First-principles data

We ran r²SCAN+U on Ce1 Eu2 O6 Ta1 [P21/c] and found that its net spin moment is 1.5 μB per atom.
We ran r2SCAN on Ca1 Ga2 Ir1 Pt1 [P4/nmm] and found that its formation energy is -0.8 eV per atom.
We ran r2SCAN on Co2 Fe3 [R-3m] and found that its elastic tensor component C11 is 360 GPa, its elastic tensor component C12 is 124 GPa, its elastic tensor component C13 is 98.8 GPa, its elastic tensor component C33 is 377 GPa, its elastic tensor component C44 is 91.1 GPa and its elastic tensor component C14 is -29.8 GPa.
We ran r²SCAN+rVV10 with HSE06 band edges on the Nb_Mo defect in ordered W0.5Mo0.5Se2 [Cmm2] and found that its ε(-1/0) − E_v is 0.10 eV and its E_c − ε(-1/0) is 1.40 eV.
We ran r2SCAN on MoN [P63/mmc] and found that its transition temperature T_c calculated with μ* set to 0.10 is 12 K and its transition temperature T_c calculated with μ* set to 0.16 is 6.6 K.
When CB electrons in delta-K3AlF6 is calculated with HSE06 + spin-orbit coupling, the Seebeck coefficient (1e+18 cm⁻³ doping, 900 K) is -560 μV K⁻¹, the Seebeck coefficient (1e+19 cm⁻³ doping, 900 K) is -362 μV K⁻¹ and the Seebeck coefficient (1e+20 cm⁻³ doping, 900 K) is -176 μV K⁻¹.
We ran HSE06 on TaO(PO4) [P4/n] and found that its high-frequency dielectric constant is 3.53, its n is 1.88, its birefringence is 0.058, its sub-gap reflectivity R is 0.093 and its electronic polarizability α_e is 9.07 Å³ per formula unit.
We ran PBEsol on Sr2In3GaO8 [R-3m] and found that its calculated electronic band gap is 1.8 eV.
When a nearest-neighbor N_O–Y_Al pair in α-Al2O3 [R-3c] is calculated with HSE06 (remark: the host may rearrange around N_O–Y_Al(+3)), the magnetic moment (q = +3) is 0 μB.
We ran r2SCAN on LaScMgSn2 [I-4m2] and found that its La 5d partial density of states at the Fermi level per eV per La atom is 0.59, its La 4f partial density of states at the Fermi level per eV per La atom is 0.067, its Sc 3d partial density of states at the Fermi level per eV per Sc atom is 0.66, its Sn 5s partial density of states at the Fermi level per eV per Sn atom is 0.013 and its Sn 5p partial density of states at the Fermi level per eV per Sn atom is 0.14.
We ran r2SCAN on SrAl4O7 [Pmn21] and found that its maximum polar-mode LO frequency ω_LO is 978 1/cm.
When IrCu [P4/nmm] is calculated with optB86b-vdW, the frequency of the lowest Γ-point optical mode (negative values denote imaginary frequencies) is 115.7 1/cm.
We ran r²SCAN+rVV10 on amorphous Al56Nb44 oxide (remark: a learned potential made the glass) and found that its phonon heat capacity C_v(100 K) in the harmonic approximation is 0.203 J g⁻¹ K⁻¹, its phonon heat capacity C_v(150 K) in the harmonic approximation is 0.329 J g⁻¹ K⁻¹, its phonon heat capacity C_v(200 K) in the harmonic approximation is 0.434 J g⁻¹ K⁻¹, its phonon heat capacity C_v(250 K) in the harmonic approximation is 0.517 J g⁻¹ K⁻¹, its phonon heat capacity C_v(300 K) in the harmonic approximation is 0.581 J g⁻¹ K⁻¹ and its phonon heat capacity C_v(400 K) in the harmonic approximation is 0.668 J g⁻¹ K⁻¹.
We ran r²SCAN+rVV10 on a film of cubic HfN(100) on cubic CaSe(100) (remark: this method failed a lab check: work of separation) and found that its interfacial work of separation is 0.687 J/m².
We ran BLYP on delafossite CoPdO2 [R-3m] and found that its formation energy is -1.0 eV per atom.
We ran r2SCAN on Y2Rh5GaB2 [P4/mbm] and found that its electronic density of states at the Fermi level N(E_F) is 0.30 per eV per atom.
We ran r²SCAN+rVV10 on ordered ReSe0.5S1.5 [P-1] and found that its distance to the convex hull is 3 meV atom⁻¹, its cohesive energy of the solid is 5.27 eV per atom, its ρ is 7.93 g/cm³ and its formation enthalpy with spin-orbit coupling is -0.590 eV per atom.
When AgZnNi2F8 [C2/m] is calculated with r²SCAN+U, the average spin moment m_s per Ag site including the moments it induces is 1 μB and the average spin moment m_s per Ni site including the moments it induces is 2 μB.
When (NH4)3CsSn4F12 [P1] is calculated with DD-RSH-CAM with spin-orbit coupling, the calculated electronic band gap is 6.2 eV.
We ran r²SCAN+rVV10 on Hf1 S1 Se1 [P21/m] and found that its mean phonon frequency ⟨ω⟩ for Hf atoms is 110 1/cm, its mean phonon frequency ⟨ω⟩ for Se atoms is 158 1/cm and its mean phonon frequency ⟨ω⟩ for S atoms is 263 1/cm.
When Al2 Fe1 Pt1 [Fm-3m] is calculated with r2SCAN, the density of states at the Fermi level with spin-orbit coupling is 0.31 per eV per atom and the cohesion energy calculated with SO coupling is 4.91 eV per atom.
When Hf2Ni2GaSb [I-42d] is calculated with PBEsol, the cell volume per atom is 17 Å^3/atom.
When Ag1 Bi3 Pd12 [P4/mmm] is calculated with r2SCAN, the maximum ρλ over the transport axes is 46.3 ×10⁻¹⁶ Ω m².
We ran PBEsol+D3(BJ) on Cu2Br3Cl [Pm] (on the lattice of Ag2Br3Cl) and found that its N(E) within ~0.2 eV of E_F is 0.692 states/eV per atom, its spin polarisation near the Fermi level is -5.86 % and its largest local spin magnetic moment μ_spin is 0.391 μB.
We ran r2SCAN on Cl1 O3 Tl1 [R3m] (remark: without LO-TO splitting) and found that its top zone-centre optical mode is 929 1/cm.
We ran r2SCAN on Ni1 P2 Zr1 [Pnma] and found that its magnitude of C_Q(Ni) is 8.59 MHz and its highest ν_NQR(Ni) is 4.32 MHz.
We ran r²SCAN + spin-orbit coupling on Cl2 F6 Ga2 Pb1 [P-3m1] and found that its E_g (r2SCAN+SOC) is 4.86 eV.
We ran HSE06 on Mg2 Pd3 Si1 [R-3m] and found that its cell volume per atom is 16 Å^3/atom.
When B3 Li2 O13 Yb5 [P21/m] is calculated with r2SCAN, the calculated E_g^dir is 0.61 eV and the calculated E_gap with SO coupling is 0.44 eV.
When BaCu6Sn2 [P4/mmm] is calculated with r2SCAN, the Ba 5d partial density of states at the Fermi level per eV per Ba atom is 0.46, the Cu 3d partial density of states at the Fermi level per eV per Cu atom is 0.10, the Sn 5s partial density of states at the Fermi level per eV per Sn atom is 0.054 and the Sn 5p partial density of states at the Fermi level per eV per Sn atom is 0.52.
We ran r2SCAN on trirutile MgTa2O6 and found that its elastic tensor component C11 is 262 GPa, its elastic tensor component C12 is 166 GPa, its elastic tensor component C13 is 124 GPa, its elastic tensor component C33 is 416 GPa, its elastic tensor component C44 is 94.3 GPa and its elastic tensor component C66 is 197 GPa.
When In7Ga2 [P-31m] is calculated with r2SCAN, the colour parameter L* is 93, the CIELAB a* is -4, the CIE b* is -1 and the C* value in CIELAB color space is 5.